Computed values

ordered KBr0.25Cl0.75 (Cmmm) by r2SCAN+rVV10 => occupation n_3p per K atom 6.0, barycentre of the filled part of the K 3p band referenced to the valence band edge E_v -11.18 eV, occupation n_4p per Br atom 5.8, barycentre of the filled part of the Br 4p band referenced to the valence band edge E_v -0.36 eV, occupation n_3p per Cl atom 5.8, barycentre of the filled part of the Cl 3p band referenced to the valence band edge E_v -0.78 eV
La2AgP2O (C2/m), point defect S_O, at the allowed chemical potentials that minimize its formation energy by r2SCAN with HSE06 band edges => defect formation energy ΔH_D,q (q = 0, E_F = E_V) 1.61 eV
CaV(CO3)2 (R-3) by r2SCAN+U => E_form -2.21 eV atom⁻¹
Ta2NbN3 (Cm) by PET-OMAD-S (machine-learned potential) => softest optical mode frequency at q = 0 (negative if unstable) 158.2 1/cm
Cmcm Sr2Ta2O7(010) on F-43m ZnSe(110) by r2SCAN+rVV10 => ideal work of separation (W_sep) 0.79 J m⁻², shortest interfacial contact distance 2.08 Å, interface dipole potential step ΔV -1.38 eV
SrSn2Se3 (Immm), ε_[010] = -1.2%, uniaxial by HSE06 => theoretical lowest direct bandgap 1.095 eV, ΔE vs. the undeformed cell 1.357 meV per atom, uniaxial normal stress (compression negative) -1.554 GPa
BaZnTeO5 (C2/c) by r²SCAN => E_form -1.85 eV atom⁻¹
CoMnO4 (P2/m) by r2SCAN+U+rVV10 => Curie-Weiss temperature θ_CW 52 K
SrCa2Te3 (Immm), point defect Ni_Ca by r2SCAN+rVV10 with HSE06 band edges => (1+/0) CTL above the VBM 0.00 eV, (1+/0) CTL below the CBM 2.33 eV, (0/1-) CTL above the VBM 1.09 eV, (0/1-) CTL below the CBM 1.24 eV, (1-/2-) CTL above the VBM 2.16 eV, (1-/2-) CTL below the CBM 0.17 eV
Sc3Ni2Zn (P4/mmm) by LDA => E_form -0.48 eV atom⁻¹
Sc2IrCuGa4 (Amm2) by r²SCAN => theoretical VBM–CBM gap 0.00 eV
LaAu2Cu2 (I4/mmm) by r²SCAN => E_form -0.41 eV atom⁻¹
ordered In0.25Al0.75Sb (100) surface (P-43m), half a plane of InAl termination above 2 Sb by r2SCAN+rVV10 => offset of occupied surface levels above the VB edge 0.12 eV, unoccupied surface-state position below the conduction band edge 0.52 eV, isotropic part of the surface stress tensor (positive for tension) 1.3 N/m
NaPbAs (P6_3mc) by HSE06 => theoretical VBM–CBM gap 0.26 eV
CoPtCu2 (110) surface (P4mm), 3.8 Å thin film by HSE06 => work function Φ 4.96 eV
MgGeSe3 (P2_1/m) by r2SCAN+rVV10 => m_e*[010] 0.14 mₑ, electron m* at 16° relative to [10−1] 0.52 mₑ, electron m* at 13° relative to [101] 3.4 mₑ